DFT results

When C<sub>2</sub>TaW (P4/mmm, #123) is calculated with revPBE, the cell volume V is 43.80 Å³ and the number of formula units Z is 1.

When CoIr (R-3m, #166) is calculated with AM05 (remark: not the ground state), the cell volume V (hexagonal axes, 6 atoms) is 74.01 Å³.

We ran r2SCAN+rVV10 on double perovskite Ba<sub>2</sub>InNbO<sub>6</sub> and found that its cell volume V is 567.6 Å³ and its number of formula units Z is 4.

We ran r²SCAN on Co<sub>4</sub>NNbTe<sub>4</sub> (I4/m, #87) and found that its cell volume V (20 atoms) is 390.6 Å³ and its volume per atom is 19.53 Å³.

We ran PBEsol on AsCoTi (Pnma, #62) and found that its cell volume V (Z = 4) is 156.8 Å³.

We ran SG4 on Ag3Cu (P63/mmc) and found that its cell volume V is 123.6 Å³ and its number of formula units Z is 2.

When W2Co3CuNi2 (C2) is calculated with PBEsol, the cell volume V (16 atoms) is 186.5 Å³.

We ran r2SCAN+rVV10 on Ga<sub>3</sub>GdPdZn (Cmcm, #63) and found that its cell volume V is 424.1 Å³ and its number of atoms in the cell is 24.

When CaGaGePt<sub>2</sub> (I4mm, #107) is calculated with optB86b-vdW, the cell volume V is 186.4 Å³ and the number of formula units Z is 2.

We ran PBEsol on BaNaSe<sub>3</sub>Y (Cmcm, #63) and found that its cell volume V (Z = 4) is 653.2 Å³.

When I<sub>3</sub>LiV (P6<sub>3</sub>/mmc, #194) is calculated with PBEsol (remark: not the ground state), the cell volume V (10 atoms) is 339.1 Å³.

When Li<sub>2</sub>O<sub>2</sub>Pb (C2/c, #15) is calculated with SCAN, the cell volume V is 283.6 Å³ and the number of atoms in the cell is 20.